Computed values

When K2GaF5 (P4/mmm) is calculated with SG4, the unit cell volume (8 atoms) is 139.7 Å³ and the volume per atom is 17.46 Å³. When TaTiVMo5 (I4mm) is calculated with PET-OMat-S (machine-learned potential), the unit cell volume is 251.4 Å³ and the number of formula units Z is 2. When BaCdTiSe4 (P4/nbm, #125) is calculated with PBEsol, the unit-cell volume (14 atoms) is 425.6 Å³ and the volume per atom is 30.40 Å³. We ran PET-MAD-S 1.6 (machine-learned potential) on In5NP2As2 (R3m, #160) and found that its volume of the conventional unit cell (hexagonal axes) is 735.5 Å³, its number of formula units Z is 3 and its volume per atom is 24.52 Å³. We ran r2SCAN on CuHg2AlSe4 (I-4) and found that its unit cell volume is 402.7 Å³, its number of atoms in the cell is 16 and its volume per atom is 25.17 Å³. We ran r2SCAN on NaLiMgCl4 (Imma, #74) and found that its cell volume V (28 atoms) is 618.2 Å³. We ran r2SCAN on YCoSi (Pnma, #62) and found that its unit cell volume is 201.5 Å³ and its number of formula units Z is 4. We ran r2SCAN on Hf2Ni3Si4 (Cmce, #64) and found that its unit cell volume (Z = 4) is 476.4 Å³ and its volume per atom is 13.23 Å³. We ran PET-OMat-S (machine-learned potential) on Cr8Ni (I4/mmm, #139) and found that its volume of the unit cell (18 atoms) is 207.3 Å³. We ran PBEsol on AlBN2 (R3m, #160) and found that its unit cell volume (hexagonal axes) is 98.44 Å³ and its number of formula units Z is 3. When BaYb2CuO5 (Pnma, #62) is calculated with RPBE, the cell volume V is 515.9 Å³ and the number of atoms in the cell is 36. When orthorhombic bismuth trisulfide is calculated with rev-vdW-DF2, the cell volume is 499.5 Å³ and the number of atoms in the cell is 20. We ran r2SCAN on Zr2Ni2Cu (Immm) and found that its volume of the conventional unit cell (Z = 2) is 154.4 Å³. When sodium phosphorodithioate (Na3PO2S2) (C2, #5) is calculated with r2SCAN+rVV10, the unit cell volume is 290.7 Å³ and the number of atoms in the cell is 16. We ran rVV10 on Te4AsP3Cl4 (P3m1, #156) (remark: doubtful: it relaxed to a cell whose proportions differ from the given one's by over 8%) and found that its unit-cell volume (Z = 1) is 311.9 Å³. We ran r2SCANh on Pb16Ti15VO48 (I4/mmm, #139) and found that its cell volume is 1936 Å³ and its number of atoms in the cell is 160.